Computed values

B4WY in Pbam; r2SCAN+rVV10; shear modulus 209 GPa; Young's modulus 482 GPa
AlBaF5 in P2_12_12_1; r2SCAN; shear modulus 28.2 GPa; Young's modulus 70.3 GPa; Poisson ratio 0.25; density 4.59 g/cm³; hydrostatic bulk modulus 42.2 GPa; universal anisotropy index 1.5; vs experiment: density = 4.53 g/cm³ (α, orthorhombic, powder)